Calculations on In3HfN4 (Pm-3m, cubic) with r2SCAN yield a volume of the unit cell (8 atoms) of 102.1 Å³. Calculations on Sn4PtPd (P4/mmm, tetragonal) with PET-MAD-S 1.6 (machine-learned potential) yield a volume of the unit cell (Z = 1) of 137.4 Å³. With r2SCAN, we obtain for Zr9S2 (P21/c, monoclinic) a unit cell volume of 453.9 Å³ and a number of atoms in the cell of 22. Calculations on Sn3Ga2Mn2Si2 (I4/mmm, tetragonal) with r2SCAN yield a unit cell volume of 324.0 Å³ and a number of atoms in the cell of 18. Calculations on rhombohedral perovskite AlBiO3 with PBEsol yield a volume of the conventional unit cell (hexagonal axes) of 329.9 Å³, a number of atoms in the cell of 30 and a volume per atom of 11.00 Å³. Calculations on ThSi2-type YSi2 (I41/amd) with PBEsol yield a unit cell volume (Z = 4) of 224.7 Å³. Calculations on BeMoSi (Pnma, orthorhombic) with r2SCAN yield a cell volume V of 145.4 Å³ and a number of formula units Z of 4. Calculations on AlGa2IrSc3Ge2 (Amm2, orthorhombic) with MS-B86bl yield a volume of the unit cell (18 atoms) of 315.4 Å³.